DFT results

Crystal & Symmetry & Case & Method & Rigidity modulus [GPa] & Young's modulus of elasticity [GPa] \\
\hline
ordered Cs0.5K0.5TaO3 & C2/m & - & DFT-r2SCAN & 26 & 68 \\
TiBe3 & R-3m & - & DFT-PBE & 108.2 & 253 \\
Ba5P2Br4 & C2/m & - & DFT-r2SCAN & 11 & 27 \\
V3B2P2 & P63/mmc & NM calculation & DFT-r2SCAN & 180 & 426 \\
GdMn2B6 & Immm & - & DFT-r2SCAN & 180 & 416 \\
BiPtSe & P213 & - & DFT-r2SCAN & 36 & 95 \\
ScAlB2O6 & C2/c & - & DFT-r2SCAN & 159.1 & 389 \\
CuAlSe2 & Pna21 & - & DFT-r2SCAN & 31 & 81 \\
La3Lu4Th4 & I4/mmm & - & DFT-r2SCAN & 26.4 & 65.2 \\
RaLa2U2O10 & R-3m & - & DFT-r2SCAN & 50 & 134 \\
PbU2O4Cl4 & C2/m & - & r2SCAN+rVV10 & 20 & 51 \\
HfNi2Si2 & I4/mmm & - & DFT-r2SCAN & 86 & 224 \\